Computed values

La3Pd4Ga2 (space group C2/m)
functional: r²SCAN
electrons per atom (filled shells, Ga 4s): 1.2
band centre from the Fermi level (filled shells, Ga 4s): -6.62 eV
electrons per atom (filled shells, Ga 4p): 2.2
band centre from the Fermi level (filled shells, Ga 4p): -2.40 eV

yttrium cobalt antimonide (YCo2Sb2) (space group I4/mmm)
functional: r²SCAN
electrons per atom (filled shells, Y 4d): 2.2
band centre from the Fermi level (filled shells, Y 4d): -2.65 eV
electrons per atom (filled shells, Co 3d): 8.1
band centre from the Fermi level (filled shells, Co 3d): -1.86 eV
electrons per atom (filled shells, Sb 5s): 1.5
band centre from the Fermi level (filled shells, Sb 5s): -10.69 eV

MgNiSnO(PO4)2 (space group Pnma)
functional: r2SCAN+U
electrons per atom (filled shells, P 3p): 1.0
band centre from the valence band top (filled shells, P 3p): -5.90 eV
electrons per atom (filled shells, O 2p): 5.1
band centre from the valence band top (filled shells, O 2p): -3.55 eV

copper cadmium fluoride (CuCdF4) (space group I4/mcm)
functional: r2SCAN+U
electrons per atom (filled shells, Cu 3d): 9.1
band centre from the valence band top (filled shells, Cu 3d): -2.25 eV
electrons per atom (filled shells, Cd 4d): 10
band centre from the valence band top (filled shells, Cd 4d): -4.96 eV
electrons per atom (filled shells, F 2p): 5.7
band centre from the valence band top (filled shells, F 2p): -2.33 eV